Simulation summary

## Gd3MgO (No. 221)
N12 results
remark: not the ground state
cell volume V (Z = 1): 117.3 Å³

## CsRbPdC2 (P3m1)
DFT (PBEsol) results
cell volume V: 135.6 Å³
number of formula units Z: 1

## H4Si3O4 (P21/c)
r2SCAN+D4 results
cell volume V (44 atoms): 539.4 Å³

## BaAgSi3 (I4mm)
HISS+SOC results
cell volume V (10 atoms): 207.3 Å³

## AlPt2LaSi (No. 107)
DFT (PBE) results
cell volume V (10 atoms): 193.1 Å³
volume per atom: 19.31 Å³

## WTiSe2Te2 (P3m1)
DFT-LDA results
cell volume V: 132.4 Å³
number of atoms in the cell: 6
volume per atom: 22.06 Å³

## SnTiBa2Se6 (No. 225)
r2SCAN meta-GGA results
cell volume V: 1118 Å³
number of atoms in the cell: 40
volume per atom: 27.94 Å³

## antimony triiodide (No. 12)
r2SCAN+rVV10 results
cell volume V (Z = 4): 663.5 Å³

## scandium monochloride (No. 166)
r2SCAN+rVV10 results
cell volume V (hexagonal axes, 12 atoms): 274.8 Å³

## Rb2BrI (No. 123)
PET-OMAD-S (machine-learned potential) results
cell volume V: 178.6 Å³
number of formula units Z: 1
volume per atom: 44.65 Å³

## Hg3TeSe2 (No. 36)
Stillinger-Weber (force field) results
cell volume V: 717.4 Å³
number of atoms in the cell: 24

## FeMo (No. 123)
MACE-MPA-0 (machine-learned potential) results
cell volume V: 81.44 Å³
number of atoms in the cell: 6